Compound & Symmetry & System & experiment & Theory & Remark & Result \\
\hline
In$_{3}$AlP$_{3}$Sb & R3m, no. 160 & - & - & vdW-DF2 & without LO-TO splitting & highest Γ-point phonon frequency 305 cm^-1 \\
C$_{16}$H$_{14}$O$_{5}$ & P-1, no. 2 & - & - & r²SCAN+rVV10 & - & energy spacing of the two uppermost valence bands 0.00 eV \\
C12H15N3O4 & P1 & - & - & r²SCAN+rVV10 & - & mean Bader charge on carbon atoms 0.48 e; mean Bader charge on oxygen atoms -1.18 e; mean Bader charge on nitrogen atoms -1.32 e \\
Sc2Se3 & P21/m & - & - & r²SCAN+rVV10 & - & vib. free energy (50 K) 31 meV/atom; vib. free energy (100 K) 27 meV/atom; vib. free energy (200 K) 8 meV/atom; vib. free energy (298 K) -22 meV/atom; vib. free energy (600 K) -156 meV/atom; vib. free energy (1000 K) -393 meV/atom \\
NiTi$_{3}$Sb$_{2}$(PO$_{4}$)$_{6}$ & R3, no. 146 & - & - & HSE06 & - & computed smallest valence-to-conduction band separation at the same k-point 1.89 eV; computed E$_{g}$ (with SOC) 1.86 eV \\
CsSbS$_{2}$ & P2$_{1}$/c, no. 14 & on the r2SCAN+rVV10 structure & - & PBE0 & - & computed band gap E$_{g}$ 3.29 eV \\
SnV$_{3}$O$_{9}$ & Cc, no. 9 & - & - & r²SCAN+U & - & magnetic moment 0.08 μB/atom \\
SrPt$_{2}$Zn$_{9}$ & I4$_{1}$/amd, no. 141 & - & - & r2SCAN & metallic, and in good metals electrons carry most of the heat & B/G ratio 3.52; longitudinal wave speed c$_{L}$ 3.84 km s⁻¹; S-wave velocity V$_{S}$ 1.75 km s⁻¹; mean acoustic wave velocity 1.97 km s⁻¹; Debye temperature T$_{D}$ 231 K; amorphous limit of the lattice thermal conductivity 0.64 W/(m·K) \\
Sc6InGa & P4/mmm & - & - & r2SCAN & - & mean interband ε″ (800–2500 nm) 34 \\
TlIn$_{2}$IO$_{8}$ & Cmmm, no. 65 & - & - & r2SCAN & - & computed band gap E$_{g}$ 0.75 eV \\
Mg$_{2}$Zr$_{2}$CoPdIn$_{2}$ & P-4m2, no. 115 & - & - & SevenNet-l3i5 (machine-learned potential) & doubtful: it relaxed to a cell whose proportions differ from the given one's by over 8% & atomic volume 19.0 Å^3/atom \\
LiPa$_{2}$TaO$_{8}$ & P-42m, no. 111 & - & - & r2SCAN & - & r2SCAN electronic dielectric constant 5.27 \\
Cmcm SrSn(001) on Fm-3m Na2Se(110) & - & - & - & r²SCAN+rVV10 & - & minimum atom–atom distance between film and substrate 2.90 angstrom; potential step due to the interface dipole 0.77 eV \\
Na4Np3PuS8 & R-3m & - & - & r2SCAN & - & J$_{s}$ 0.52 T \\
DyCd$_{2}$SbO$_{6}$ & R3, no. 146 & - & - & HSE06 & 4f levels left out & computed smallest valence-to-conduction band separation at the same k-point 3.46 eV; computed E$_{g}$ (with SOC) 3.45 eV; computed lowest direct bandgap including spin-orbit interaction 3.45 eV \\
non-crystalline In$_{2}$O$_{3}$-SnO$_{2}$-Ga$_{2}$O$_{3}$-ZnO (29.2 mol% In$_{2}$O$_{3}$, 19 mol% ZnO and 16.8 mol% Ga$_{2}$O$_{3}$, balance SnO$_{2}$) & - & - & - & r²SCAN with HSE06's shift & a learned potential made the glass & real part of the refractive index at 633 nm 2.071 \\
La2Cu2Al & Immm & - & - & r2SCAN & - & volumetric mass density 6.40 g/cm^3; energy relative to the most stable decomposition products 9 meV/atom; atomisation energy per atom 4.14 eV/atom; density of states at the Fermi level 0.99 per eV per atom \\
Pd$_{8}$SnAs$_{2}$ & C2/m, no. 12 & - & - & r2SCAN & - & spectral width of the hyperbolic regime 0.00 eV; mean interband ε″ (800–2500 nm) 35 \\
antiperovskite Mn$_{4}$N & - & - & - & r2SCAN & - & mean Bader charge on manganese atoms 0.42 e; mean Bader charge on nitrogen atoms -1.68 e \\
TaTe4I & P-1 & I vacancy, in equilibrium with the phases into which the crystal would decompose & - & r²SCAN+rVV10 with HSE06 band edges & - & defect formation energy of the +3 charge state for E$_{F}$ at the valence band edge 0.36 eV; defect formation energy of the +1 charge state for E$_{F}$ at the valence band edge 0.00 eV; defect formation energy of the 0 charge state for E$_{F}$ at the valence band edge 0.67 eV \\
Ac$_{3}$CuMn$_{2}$O$_{9}$ & P-3m1, no. 164 & - & - & r²SCAN+U & - & J$_{s}$ 0.38 T; spin polarization P at the Fermi energy 100 % \\
Bi$_{2}$SbTe$_{3}$ & P-3m1, no. 164 & - & - & PET-OMat-S+D3(BJ) (machine-learned potential) & - & lowest optical phonon frequency at Γ (imaginary shown as negative) 18.56 cm^-1 \\
LaVO$_{3}$ & Imma, no. 74 & - & LaVO3 (orthorhombic perovskite, Pnma): Néel temperature 145 K & r2SCAN & - & AFM–PM transition temperature T$_{N}$ 238 K; magnetic transition temperature (MFA) 342 K; energy width of the spin-wave spectrum 166 meV; max. magnon speed 21 km s⁻¹; min. magnon speed 16 km s⁻¹ \\
Na2ZnSnSe2S2 & C2 & - & - & HSE06 & - & computed band gap E$_{g}$ 2.13 eV \\